Compound	Space group	Theory	Shear modulus (Hill average) [GPa]	Young's modulus (Hill average) [GPa]	Poisson's ratio (Hill average)	Longitudinal speed of sound in a polycrystal [km/s]	Transverse speed of sound in a polycrystal [km/s]	Elastic Debye temperature [K]
KLiTe (potassium lithium telluride)	No. 62	PET-OMat-S (machine-learned potential)	12.84	31.43	0.224	3.332	1.987	211.8